Task: estimate the r2SCAN with HSE06 band edges result for carbon on the nitrogen site (C(N)) in spinel Ge₃N₄ (in equilibrium with the phases into which the crystal would decompose).
Answer: formation energy at the VBM for charge state 0 3.38 eV and formation energy at the VBM for charge state -1 4.68 eV

Q: What does r2SCAN+rVV10 with HSE06 band edges give for a vacant zinc site (Va(Zn)) in tetragonal AgCuZnSiTe₄ in I4̄ (in the growth that favours it most) (remark: further charges may be stable)?
A: The formation energy at the VBM for charge state -1 is 1.02 eV and the formation energy at the VBM for charge state -2 is 1.17 eV.

Q: What does r2SCAN+rVV10 with HSE06 band edges give for thulium on the cadmium site (Tm(Cd)) in orthorhombic ordered CdTe₀.₇₅S₀.₂₅ in Pmm2 (site 1b at 0 0.5 0.06, in the growth that favours it most)?
A: The formation energy at the VBM for charge state +1 is 0.61 eV and the formation energy at the VBM for charge state 0 is 1.94 eV.

Task: estimate the r2SCAN with HSE06 band edges result for a vacant bismuth site (Va(Bi)) in wittichenite (BiCu₃S₃) (in the growth that favours it most).
Answer: formation energy at the VBM for charge state +1 2.00 eV, formation energy at the VBM for charge state 0 2.63 eV, formation energy at the VBM for charge state -2 3.92 eV and formation energy at the VBM for charge state -3 4.40 eV

Task: estimate the r2SCAN+rVV10 with HSE06 band edges result for Sn vacancy in Sn2TeSe6 in C2/m (in the growth that favours it most).
Answer: formation energy at the VBM for charge state +2 1.53 eV, formation energy at the VBM for charge state +1 1.96 eV, formation energy at the VBM for charge state 0 1.16 eV, formation energy at the VBM for charge state -1 2.33 eV, formation energy at the VBM for charge state -2 2.83 eV and formation energy at the VBM for charge state -3 3.85 eV

Task: estimate the r2SCAN with HSE06 band edges result for Cu vacancy in CaCu2S2 in P-3m1 (in the growth that favours it most).
Answer: formation energy at the VBM for charge state 0 0.80 eV and formation energy at the VBM for charge state -1 0.87 eV

Task: estimate the r2SCAN with HSE06 band edges result for F on O's site in KGeO(PO4) in Pna21 (site 4a at 0.23 0.55 0.69, in the growth that favours it most).
Answer: formation energy at the VBM for charge state +1 -3.06 eV, formation energy at the VBM for charge state 0 1.65 eV and formation energy at the VBM for charge state -1 5.60 eV

Task: estimate the r2SCAN with HSE06 band edges result for lithium in an interstitial position (Liᵢ) in orthorhombic Ag₃PS₄ in Pmn2₁ (in the growth that favours it most) (remark: further charges may be stable).
Answer: formation energy at the VBM for charge state +1 -0.11 eV

Q: What does r2SCAN with HSE06 band edges give for hydrogen in an interstitial position (Hᵢ) in monoclinic Ag₂P₃ in C2/m (in the growth that favours it most)?
A: The formation energy at the VBM for charge state +1 is 0.70 eV, the formation energy at the VBM for charge state 0 is 1.70 eV and the formation energy at the VBM for charge state -1 is 2.92 eV.

Task: estimate the r2SCAN+rVV10 with HSE06 band edges result for Ho on Sr's site in SrZn2Sb2 in P-3m1 (in the growth that favours it most).
Answer: formation energy at the VBM for charge state +1 0.49 eV and formation energy at the VBM for charge state 0 0.86 eV

Task: estimate the r2SCAN+rVV10 with HSE06 band edges result for Sb on Ga's site in GaAlSb2 in I-42d (in the growth that favours it most).
Answer: formation energy at the VBM for charge state +2 0.60 eV, formation energy at the VBM for charge state +1 0.92 eV, formation energy at the VBM for charge state 0 1.64 eV, formation energy at the VBM for charge state -1 2.96 eV, formation energy at the VBM for charge state -2 4.35 eV and formation energy at the VBM for charge state -3 6.14 eV

Q: What does r2SCAN with HSE06 band edges give for neodymium on the cadmium site (Nd(Cd)) in orthorhombic Cd₄OS₃ in Pmn2₁ (site 4b at 0.23 0.68 0.0, in the growth that favours it most)?
A: The formation energy at the VBM for charge state +1 is 0.08 eV and the formation energy at the VBM for charge state 0 is 1.83 eV.

Task: estimate the r2SCAN with HSE06 band edges result for sulfur on the selenium site (S(Se)) in cubic RhSbSe in P2₁3 (in the growth that favours it most).
Answer: formation energy at the VBM for charge state 0 0.12 eV

Task: estimate the r2SCAN with HSE06 band edges result for magnesium on the yttrium site (Mg(Y)) in monoclinic YCuSe₂ in P2/m (site 1a at 0 0 0, in the growth that favours it most).
Answer: formation energy at the VBM for charge state 0 1.13 eV and formation energy at the VBM for charge state -1 1.16 eV

Task: estimate the r2SCAN+rVV10 with HSE06 band edges result for a cadmium-on-tin antisite (Cd(Sn)) in wurtz-kesterite Ag₂CdSnS₄ (in the growth that favours it most).
Answer: formation energy at the VBM for charge state -2 3.50 eV

Task: estimate the r2SCAN+rVV10 with HSE06 band edges result for silver on the mercury site (Ag(Hg)) in β-HgS (in the growth that favours it most).
Answer: formation energy at the VBM for charge state +1 1.06 eV, formation energy at the VBM for charge state 0 0.89 eV and formation energy at the VBM for charge state -1 1.00 eV

Task: estimate the r2SCAN+rVV10 with HSE06 band edges result for a vacant bismuth site (Va(Bi)) in trigonal Bi₄GeSe₇ in P3̄m1 (site 2d at 1/3 2/3 0.15, in the growth that favours it most) (remark: By its imaginary polar vibration the perfect crystal would distort at 0 K, and these numbers are for the undistorted form).
Answer: formation energy at the VBM for charge state +1 1.34 eV and formation energy at the VBM for charge state -3 1.96 eV

Task: estimate the r2SCAN with HSE06 band edges result for Sn vacancy in Mg2SnSiP4 in I-4 (in the growth that favours it most) (remark: further charges may be stable).
Answer: formation energy at the VBM for charge state +4 1.80 eV, formation energy at the VBM for charge state +3 1.16 eV, formation energy at the VBM for charge state +2 0.88 eV, formation energy at the VBM for charge state +1 1.89 eV, formation energy at the VBM for charge state 0 2.98 eV and formation energy at the VBM for charge state -1 5.25 eV

Q: What does r2SCAN with HSE06 band edges give for potassium on the barium site (K(Ba)) in orthorhombic Ba₃Sr₄O₇ in Immm (site 4i at 0 0 0.15, in the growth that favours it most) (remark: further charges may be stable)?
A: The formation energy at the VBM for charge state +1 is 0.96 eV.

Q: What does r2SCAN with HSE06 band edges give for a vacant selenium site (Va(Se)) in cubic ordered Cu₃Ta₀.₅Nb₀.₅Se₄ in F4̄3m (site 16e at 0.62 0.62 0.62, in the growth that favours it most)?
A: The formation energy at the VBM for charge state +2 is 2.59 eV, the formation energy at the VBM for charge state +1 is 2.20 eV, the formation energy at the VBM for charge state 0 is 3.13 eV, the formation energy at the VBM for charge state -1 is 5.16 eV and the formation energy at the VBM for charge state -2 is 7.91 eV.

Task: estimate the r2SCAN with HSE06 band edges result for interstitial copper (Cuᵢ) in monoclinic LiCuCO₃ in P2₁/c (in the growth that favours it most) (remark: further charges may be stable).
Answer: formation energy at the VBM for charge state +1 1.48 eV, formation energy at the VBM for charge state 0 3.65 eV and formation energy at the VBM for charge state -1 5.08 eV

Task: estimate the r2SCAN with HSE06 band edges result for a gallium-on-aluminum antisite (Ga(Al)) in cubic ordered Ga₀.₈₇₅Al₀.₁₂₅P in F4̄3m (in the growth that favours it most).
Answer: formation energy at the VBM for charge state 0 -0.01 eV

Q: What does r2SCAN with HSE06 band edges give for fluorine on the oxygen site (F(O)) in LiNbO3-type LiTaO₃ (in the growth that favours it most) (remark: further charges may be stable)?
A: The formation energy at the VBM for charge state +1 is -3.81 eV.

Task: estimate the r2SCAN+rVV10 with HSE06 band edges result for a vacant tellurium site (Va(Te)) in B1 PbTe (in the growth that favours it most) (remark: further charges may be stable).
Answer: formation energy at the VBM for charge state +2 -0.01 eV, formation energy at the VBM for charge state +1 0.74 eV and formation energy at the VBM for charge state 0 1.36 eV

Q: What does r2SCAN with HSE06 band edges give for sulfur on the nitrogen site (S(N)) in pyrite-type GeN₂ (in equilibrium with the phases into which the crystal would decompose) (remark: further charges may be stable)?
A: The formation energy at the VBM for charge state +1 is 2.08 eV.

Task: estimate the r2SCAN with HSE06 band edges result for tellurium on the antimony site (Te(Sb)) in tetragonal Zr₂Pt₂GaSb in I4̄2d (in the growth that favours it most).
Answer: formation energy at the VBM for charge state +1 -0.37 eV and formation energy at the VBM for charge state 0 1.00 eV

Task: estimate the r2SCAN with HSE06 band edges result for nickel on the barium site (Ni(Ba)) in NiAs-type BaO (in the growth that favours it most).
Answer: formation energy at the VBM for charge state +1 0.60 eV, formation energy at the VBM for charge state 0 1.87 eV, formation energy at the VBM for charge state -1 4.12 eV and formation energy at the VBM for charge state -2 7.52 eV

Q: What does r2SCAN with HSE06 band edges give for lithium in an interstitial position (Liᵢ) in triclinic Ba(PF₆)F in P1̄ (in the growth that favours it most) (remark: further charges may be stable)?
A: The formation energy at the VBM for charge state +1 is -3.76 eV.

Q: What does r2SCAN with HSE06 band edges give for K on Ba's site in yavapaiite-type BaGe(PO4)2 in C2/m (in the growth that favours it most) (remark: further charges may be stable)?
A: The formation energy at the VBM for charge state 0 is 1.27 eV and the formation energy at the VBM for charge state -1 is 2.58 eV.

Task: estimate the r2SCAN+rVV10 with HSE06 band edges result for V on Ga's site in Ag2InGaTe4 in I-4 (in the growth that favours it most) (remark: further charges may be stable).
Answer: formation energy at the VBM for charge state +2 1.29 eV, formation energy at the VBM for charge state +1 0.80 eV, formation energy at the VBM for charge state 0 0.78 eV, formation energy at the VBM for charge state -1 1.88 eV and formation energy at the VBM for charge state -2 3.93 eV

Q: What does r2SCAN with HSE06 band edges give for silicon on the arsenic site (Si(As)) in hexagonal CaGa₂As₂ in P6₃/mmc (in the growth that favours it most)?
A: The formation energy at the VBM for charge state 0 is 0.17 eV and the formation energy at the VBM for charge state -1 is 0.18 eV.

Q: What does r2SCAN with HSE06 band edges give for iron on the aluminum site (Fe(Al)) in AlN (in the growth that favours it most)?
A: The formation energy at the VBM for charge state +3 is 0.15 eV, the formation energy at the VBM for charge state +2 is 0.10 eV, the formation energy at the VBM for charge state +1 is 0.45 eV, the formation energy at the VBM for charge state 0 is 1.44 eV, the formation energy at the VBM for charge state -1 is 5.18 eV and the formation energy at the VBM for charge state -2 is 10.81 eV.